Calculated properties

Y3Te4 (space group R-3m), spin-orbit: if heavy
functional: the bands' velocities (r2SCAN, with PBEsol's spin-orbit correction)
plasma energy ħω_p (r2SCAN): 2.35 eV